Computed values

| crystal | space group | method | remark | result |
|---|---|---|---|---|
| RbHgRuBr₆ | #149 | r²SCAN+rVV10 | - | convex hull distance ΔE_hull 65 meV/atom; cohesive energy of the solid 2.67 eV per atom; density ρ 4.66 g/cm^3; spin-orbit-corrected formation energy per atom -0.755 eV per atom |
| C₁₀H₁₆N₂O₄ | #4 | r²SCAN+rVV10 | - | convex hull distance ΔE_hull 271 meV/atom; cohesive energy of the solid 4.48 eV per atom; density ρ 1.35 g/cm^3 |
| Ba₂CuCl₆ | #14 | r²SCAN+rVV10 | - | convex hull distance ΔE_hull 11 meV/atom; cohesive energy of the solid 4.11 eV per atom; density ρ 3.74 g/cm^3 |
| C₂₆H₂₄Br₂CuN₄O₈ | #2 | r²SCAN+rVV10 | - | convex hull distance ΔE_hull 226 meV/atom; cohesive energy of the solid 4.99 eV per atom; density ρ 1.85 g/cm^3 |
| PbPtO₄ | #12 | r²SCAN+rVV10 | - | convex hull distance ΔE_hull 100 meV/atom; cohesive energy of the solid 4.24 eV per atom; density ρ 10.4 g/cm^3; spin-orbit-corrected formation energy per atom -0.780 eV per atom |
| Cs₃KTh₂Se₆ | #12 | r²SCAN+rVV10 | - | convex hull distance ΔE_hull 14 meV/atom; cohesive energy of the solid 4.50 eV per atom; density ρ 5.28 g/cm^3; spin-orbit-corrected formation energy per atom -1.815 eV per atom |
| K₂Zn₆O₇ | #136 | r²SCAN | - | convex hull distance ΔE_hull 6 meV/atom; cohesive energy of the solid 3.63 eV per atom; density ρ 4.98 g/cm^3 |
| Ca3WN4 | Pnma | r²SCAN | - | convex hull distance ΔE_hull 0.0 meV/atom; cohesive energy of the solid 5.44 eV per atom; density ρ 4.83 g/cm^3; spin-orbit-corrected formation energy per atom -1.267 eV per atom |
| K₃RuO₅ | #152 | r²SCAN | - | convex hull distance ΔE_hull 7 meV/atom; cohesive energy of the solid 4.00 eV per atom; density ρ 3.23 g/cm^3 |
| CsCuPuCl₆ | #5 | r²SCAN+U+rVV10 | - | convex hull distance ΔE_hull 33 meV/atom; density ρ 4.03 g/cm^3; spin-orbit-corrected formation energy per atom -1.862 eV per atom |
| CdIr₂O₆ | #162 | r²SCAN | - | convex hull distance ΔE_hull 63 meV/atom; cohesive energy of the solid 4.49 eV per atom; density ρ 8.90 g/cm^3; spin-orbit-corrected formation energy per atom -0.918 eV per atom |
| TiBrCl | #31 | r²SCAN+U+rVV10 | - | convex hull distance ΔE_hull 6 meV/atom; density ρ 3.54 g/cm^3 |
| BiGaTe | #6 | r²SCAN+rVV10 | - | convex hull distance ΔE_hull 50 meV/atom; cohesive energy of the solid 2.92 eV per atom; density ρ 6.47 g/cm^3; spin-orbit-corrected formation energy per atom -0.211 eV per atom |
| YAg₂F₅ | #62 | r²SCAN | - | convex hull distance ΔE_hull 37 meV/atom; cohesive energy of the solid 4.57 eV per atom; density ρ 6.00 g/cm^3 |
| TiPN3 | Amm2 | r²SCAN | - | convex hull distance ΔE_hull 124 meV/atom; cohesive energy of the solid 5.46 eV per atom; density ρ 3.15 g/cm^3 |
| Li₃MnRuO₆ | #5 | r²SCAN+U | - | convex hull distance ΔE_hull 35 meV/atom; density ρ 4.33 g/cm^3 |
| ErAgS₂ | #109 | r²SCAN | 4f levels left out | convex hull distance ΔE_hull 18 meV/atom; density ρ 6.56 g/cm^3 |
| KPbPdF₆ | #74 | r²SCAN | - | convex hull distance ΔE_hull 49 meV/atom; cohesive energy of the solid 3.66 eV per atom; density ρ 4.98 g/cm^3; spin-orbit-corrected formation energy per atom -2.171 eV per atom |
| FrCmCl₄ | #2 | r²SCAN+rVV10 | - | convex hull distance ΔE_hull 10 meV/atom; density ρ 5.40 g/cm^3; net magnetic moment 0.00 μB per formula unit; spin-orbit-corrected formation energy per atom -2.521 eV per atom |
| C₁₄H₁₈Co₂N₂O₁₄ | #2 | r²SCAN+U+rVV10 | - | convex hull distance ΔE_hull 139 meV/atom; density ρ 2.03 g/cm^3 |
| Be₂TeSe | #122 | r²SCAN | - | convex hull distance ΔE_hull 28 meV/atom; cohesive energy of the solid 3.77 eV per atom; density ρ 4.71 g/cm^3; spin-orbit-corrected formation energy per atom -0.667 eV per atom |
| Sr5RhCl5 | C2/m | r²SCAN+rVV10 | - | convex hull distance ΔE_hull 82 meV/atom; cohesive energy of the solid 3.98 eV per atom; density ρ 3.39 g/cm^3 |
| Ba₄CaCu₂O₆(CO₃) | #38 | r²SCAN+U | - | convex hull distance ΔE_hull 9 meV/atom; density ρ 5.32 g/cm^3 |
| Na₂NiIrO₄ | #10 | r²SCAN+U | - | convex hull distance ΔE_hull 3 meV/atom; density ρ 7.01 g/cm^3; spin-orbit-corrected formation energy per atom -1.419 eV per atom |
| Y₂ScN₃ | #164 | r²SCAN | - | convex hull distance ΔE_hull 51 meV/atom; cohesive energy of the solid 6.42 eV per atom; density ρ 5.41 g/cm^3 |
| K-dawsonite (potassium aluminum hydroxycarbonate) | - | r²SCAN | - | convex hull distance ΔE_hull 0.0 meV/atom; cohesive energy of the solid 5.09 eV per atom; density ρ 2.51 g/cm^3 |
| CsDyZnS₃ | #63 | r²SCAN+rVV10 | 4f levels left out | convex hull distance ΔE_hull 0.0 meV/atom; density ρ 4.75 g/cm^3 |
| K₂AgClF₆ | #2 | r²SCAN | - | convex hull distance ΔE_hull 24 meV/atom; cohesive energy of the solid 2.97 eV per atom; density ρ 2.87 g/cm^3 |
| C₇H₇ClN₂ | #2 | r²SCAN+rVV10 | - | convex hull distance ΔE_hull 226 meV/atom; cohesive energy of the solid 4.89 eV per atom; density ρ 1.49 g/cm^3 |
| C₂₁H₁₆ClNO | #2 | r²SCAN+rVV10 | - | convex hull distance ΔE_hull 223 meV/atom; cohesive energy of the solid 5.25 eV per atom; density ρ 1.40 g/cm^3 |
| C₈H₃₀N₄O₂₄Sc₂ | #2 | r²SCAN+rVV10 | - | convex hull distance ΔE_hull 382 meV/atom; cohesive energy of the solid 4.19 eV per atom; density ρ 1.76 g/cm^3 |
| LiInGe2O6 | C2/c | r²SCAN | - | convex hull distance ΔE_hull 5 meV/atom; cohesive energy of the solid 4.80 eV per atom; density ρ 4.98 g/cm^3 |